r2SCAN meta-GGA predicts that In<sub>2</sub>MgSSeTe<sub>2</sub> (P1) has a volume of the unit cell of 222.4 Å³ and a number of formula units Z of 1. r2SCAN meta-GGA predicts that Nd3S4 (I-43d) has a volume of the unit cell of 633.4 Å³, a number of formula units Z of 4 and a volume per atom of 22.62 Å³. HSE06 hybrid DFT gives Ca$_{5}$V$_{3}$O$_{13}$ (#176) a volume of the unit cell (Z = 2) of 589.3 Å³ and a volume per atom of 14.03 Å³. optB86b-vdW predicts that Magnéli phase tetravanadium heptoxide has a volume of the unit cell (22 atoms) of 220.0 Å³ and a volume per atom of 10.00 Å³.